Calculated properties

tetragonal ZrOS in P4/nmm, tetragonal | HSE06 | bulk modulus K at the HSE06 level 186 GPa | HSE06 shear modulus G 99 GPa | modulus of elasticity (HSE06) 251 GPa
Cu2ZnSiSe4 in I-4 | HSE06 | bulk modulus K at the HSE06 level 65 GPa | HSE06 shear modulus G 30 GPa | modulus of elasticity (HSE06) 78 GPa
CsLiHg₂Br₆ in P1, triclinic | HSE06 (remark: relaxed again to a volume 12% larger than its try's) | bulk modulus K at the HSE06 level 7 GPa | HSE06 shear modulus G 3 GPa | modulus of elasticity (HSE06) 7 GPa